Simulation summary

[r2SCAN meta-GGA] YCo3Ti2N4 (C2/m, No. 12) (remark: the magnetic order is undecided): total magnetic moment per atom = 0.47 Bohr magnetons per atom
[r2SCAN meta-GGA] V4CH3 (R-3m, No. 166): Vzz at the C nucleus = 0.38 ×10²¹ V/m², C quadrupolar asymmetry parameter ηQ = 0.00
[r2SCAN+rVV10] CaNb3O6 (Immm, No. 71): calculated bandgap = 0.15 eV
[r2SCAN meta-GGA] La3ScIn2 (Cmmm, No. 65): unsigned quadrupole coupling constant (QCC) of In = 69.7 MHz, frequency of the uppermost In NQR line = 11.4 MHz
[r2SCAN meta-GGA] BiTeO4 (C2): 6s-projected electron count per Bi site in the occupied bands = 1.8, bismuth 6s band centre (filled states only, valence band top at zero) = -7.86 eV, 6p-projected electron count per Bi site in the occupied bands = 1.3, bismuth 6p band centre (filled states only, valence band top at zero) = -3.77 eV, 5s-projected electron count per Te site in the occupied bands = 1.1, tellurium 5s band centre (filled states only, valence band top at zero) = -8.97 eV
[r2SCAN meta-GGA] Ti6GeTe2 (P-62m, No. 189): volume-normalized absorption cross section of a small nanosphere in water (400–700 nm) = 18 μm²/μm³, volume-normalized absorption cross section of a small nanosphere in water (700–1350 nm) = 4.0 μm²/μm³
[GGA-PBEsol] HfTiNi2W2 (Imm2, No. 44): formation energy per atom = -0.10 eV/atom
[r2SCAN meta-GGA] YAc(BO3)2 (C2/c, No. 15): volume = 12.5 Å^3/atom
[r2SCAN+U] Y3Fe4CmO12 (Pm, No. 6): formation energy per atom = -2.83 eV/atom
[r2SCAN meta-GGA] LaPd4Sb2 (P42/mnm, No. 136): D(EF) = 0.51 per eV per atom
[r2SCAN meta-GGA] UZrPN2 (P3m1): calculated bandgap = 0.00 eV
[r2SCAN meta-GGA] MgZn13 (Fm-3c, No. 226): Vzz at the Mg nucleus = 0.00 ×10²¹ V/m²
[r2SCAN meta-GGA] La6Mg23P (Fm-3m, No. 225): compression modulus = 41 GPa
[r2SCAN meta-GGA] ZrMn2Si2 (I4/mmm, No. 139): formation energy per atom = -0.62 eV/atom
[r2SCAN meta-GGA] TbSF (P4/nmm, No. 129), calculated at 300 K: cubic anharmonicity of the forces at classical thermal amplitudes as a percentage of the harmonic term = 14, four-phonon percentage of the total scattering rate of heat-carrying phonons = 5, 100 × κC/(κP + κC) = 4
[r2SCAN+rVV10] GaAs(110)/AlAs(110) junction: band offset VBM(GaAs) − VBM(AlAs) = 0.56 eV [observed: the interface of AlAs with GaAs: valence band offset = 0.4 eV (in size, (110) face, GaAs grown on AlAs, approximate, XPS)]
[r2SCAN meta-GGA] hafnium titanate (HfTiO4) (P21212, No. 18) (remark: signs depend on the cell's orientation): piezoelectric strain coefficient d14 = -5.1 pC/N, piezoelectric strain coefficient d25 = -4.4 pC/N, piezoelectric strain coefficient d36 = 4.0 pC/N
[r2SCAN+rVV10] HgCd2ZnSe4 (Pmn21): density = 6.22 g/cm3, signed distance to the hull of all other phases (positive above) = 13 meV/atom, cohesive energy = 2.61 eV/atom
[r2SCAN meta-GGA] P2O2Te (I4/mmm): volume = 14.3 Å^3/atom
[r2SCAN+rVV10] Sr2InSbS5 (Cmc21): average net Bader charge per Sr atom = 1.56 e, average net Bader charge per In atom = 1.29 e, average net Bader charge per Sb atom = 1.26 e, average net Bader charge per S atom = -1.13 e
[r2SCAN+rVV10] PdZrTe2 (P3m1, No. 156): electron effective mass m* = 1.10 mₑ
[r2SCAN meta-GGA] YIrIn4 (Cmcm, No. 63): volume = 22.9 Å^3/atom
[rev-vdW-DF2] bismuth monoselenide (BiSe) (C2/m, No. 12): formation energy per atom = -0.07 eV/atom [observed: BiSe (P-3m1): formation enthalpy = -44 kJ/mol, or -0.228 eV/atom (298.15 K, solution calorimetry)]
[r2SCAN+rVV10] BaSrPd (P3m1, No. 156): reflectivity for light of wavelength 450 nm = 43 %, reflectivity for light of wavelength 550 nm = 45 %, reflectivity for light of wavelength 633 nm = 45 %, reflectivity for light of wavelength 650 nm = 46 %